Within r²SCAN, YRh2GeSi (space group I4mm) is found to have an intraband plasma frequency Ωp of 4.2 eV, a square root of the mean-square Fermi velocity of 0.47 ×10⁶ m/s, a N(EF) for both spins of 0.51 per eV per atom, an electron-phonon coupling parameter λep of 0.38, a transport EPC parameter of 0.39 and a phonon energy at which the cumulative transport electron-phonon coupling reaches half its total of 17 meV.
Within r²SCAN, cubic Y₃SnC (space group No. 221) is found to have an intraband plasma frequency Ωp of 3.1 eV, a square root of the mean-square Fermi velocity of 0.45 ×10⁶ m/s, a logarithmic average phonon frequency ω_log of 18 meV, an Allen–Dynes root-mean-square phonon frequency ω2 of 26 meV, an electron-phonon coupling constant λ times mean square phonon energy of 180 meV² and a median phonon energy weighted by α²F(ω)/ω of 17 meV.
Within r²SCAN, Nb₂CAs MAX phase is found to have an intraband plasma frequency Ωp of 5.1 eV, a square root of the mean-square Fermi velocity of 0.66 ×10⁶ m/s, a N(EF) for both spins of 0.33 per eV per atom, an electron-phonon coupling parameter λep of 0.44, a transport EPC parameter of 0.46 and a phonon energy at which the cumulative transport electron-phonon coupling reaches half its total of 24 meV.
orthorhombic Ir₂Si (space group No. 62) was studied in PBEsol with spin–orbit coupling, where its a-axis plasma energy equals 2.9 eV, its plasma energy ħω_p in the b direction equals 3.0 eV and its ħω_p,c equals 2.1 eV.